DFT results

Q: What does AMSET without the carriers' screening of phonons (r2SCAN's bands fitted to HSE06's, with spin-orbit coupling) give for BaNiC2 [No. 76] (temperature: 600, bands: hse06, carriers: holes, doping: 19)?
A: The AMSET-predicted Seebeck coefficient α at n_h = 10¹⁹ cm⁻³ and T = 600 K is 577 uV/K, the maximum p-type power factor at 600 K from AMSET is 20.1 μW/(cm K²), the AMSET best-axis power factor S²σ at optimal hole doping at 600 K is 30.6 μW/(cm K²), the thermoelectric power factor (PF) anisotropy ratio, best/worst axis, with hole doping optimized for the best axis (AMSET, T = 600 K) is 2.1 and the peak p-type ZT at 600 K with an assumed lattice thermal conductivity is 0.79.